ThSO6H2 [Pnma, No. 62] by r²SCAN → highest polar LO phonon frequency 3737 cm-1
PtRh2Nb3 [P4/mmm, No. 123] by r²SCAN → resistivity × MFP, worst axis 8.99 ×10⁻¹⁶ Ω m²
Al4PtRu3 [R-3m, No. 166] by r²SCAN → volume 13.4 Å³/atom
HfV2Al4 [I4/mmm] by r²SCAN → ε_1 at 633 nm 6.5, imaginary part of the dielectric function at 633 nm 24
Sb2SeTe2, neutral antimony monovacancy (next to 2 Se and 4 Te) in a sheet, 20 atoms per supercell by HSE → calculated widest gap in the density of states around E_F 0.281 eV, calculated ε(lowest unoccupied) − ε(highest occupied) 0.000 eV
Bi5La8Te [I-4, No. 82] by r2SCAN+rVV10 → ρ 8.05 g/cm³
CsTh2As3 [P-6m2] by r2SCAN+rVV10 → shear modulus 25 GPa, elastic modulus (E) 64 GPa
ScPt3 (100) grown on BiOI (001) by r2SCAN+rVV10 (remark: this method failed a lab check: work of separation) → interface separation energy 0.89 J/m^2
IrY6I10 [P-1, No. 2] by HSE → calculated band gap E_g 0.55 eV
FeCrTa2 [Fm-3m, No. 225], biaxially strained by +1% in the (001) plane by GGA-PBEsol → volume 14.2 Å³/atom
Ga2AuSc3 [P4/mmm, No. 123] by r²SCAN → average Sc Bader charge 1.49 e, average Au Bader charge -1.74 e, average Ga Bader charge -1.36 e
HgMoO4 [P2/c] by TPSS → threshold energy for strong absorption (10 per micrometer) 2.436 eV, power reflection coefficient at 589 nm 27.75 %, real refractive index (589 nm) 3.216, k (589 nm) 0.168, real refractive index (193 nm) 1.723, k (193 nm) 1.039
In6TiHfSc4 [I4/mmm, No. 139], biaxially strained by +0.75% in the (001) plane by PBEsol+DMFT → largest long-lived d-shell local moment in the paramagnetic state 0.504 μ_B, maximum equal-time d-shell moment 1.685 μ_B, mass enhancement factor 1.090
TaAg3S4 [P-43m, No. 215], silver-on-tantalum antisite by HSE (remark: further charges may be stable) → E(+/0) - E_VBM 0.05 eV, E_CBM - E(+/0) 2.73 eV, E(0/−) - E_VBM 1.02 eV, E_CBM - E(0/−) 1.76 eV, E(−/2−) - E_VBM 1.95 eV, E_CBM - E(−/2−) 0.83 eV
AlGaTe3 [Cc, No. 9], tellurium self-interstitial by r2SCAN+rVV10 with HSE06 band edges → E(2+/+) - E_VBM 0.10 eV, E_CBM - E(2+/+) 1.30 eV, E(+/0) - E_VBM 0.33 eV, E_CBM - E(+/0) 1.07 eV
TiZrSbP [P63mc, No. 186] by r²SCAN → bulk modulus B 120 GPa
KRb2F3 [Immm, No. 71] by r²SCAN → distance to the convex hull 6 meV per atom, cohesive energy 3.71 eV atom⁻¹, ρ 3.49 g/cm³
Zr3N2S [P63/mmc, No. 194] by r²SCAN → ε_2^inter(0.5 eV) 74, ε_2^inter(0.75 eV) 65, ε_2^inter(1 eV) 61, ε_2^inter(1.25 eV) 50, ε_2^inter(1.5 eV) 38, ε_2^inter(2 eV) 24
ZnPt2Ba3 [Pnma, No. 62] by r²SCAN → resistivity × MFP, worst axis 82.5 ×10⁻¹⁶ Ω m²
Hf3NiCu2 [Cmmm] by r²SCAN → principal component of the electric field gradient at the nickel site -1.16 ×10²¹ V/m², η_Q(Ni) 0.28, magnitude of e²qQ/h at the Ni site 4.53 MHz, highest-frequency Ni NQR line 2.30 MHz, principal component of the electric field gradient at the copper site 0.26 ×10²¹ V/m², η_Q(Cu) 0.67
TiRb2Cl2F4 [C2/m, No. 12] by r²SCAN → formation energy from the elements -3.04 eV atom⁻¹
La5GeSe4 [I4/m, No. 87] by r²SCAN → bulk modulus B 69 GPa
PtRh3La4 [Pmm2, No. 25] by r²SCAN → N(E_F) 0.41 per eV per atom
Y5SbSe4 [Immm, No. 71] by r²SCAN → ρ 5.83 g/cm³, energy relative to the most stable decomposition products 12 meV per atom, cohesive energy 5.21 eV atom⁻¹, density of states at the Fermi level 0.48 per eV per atom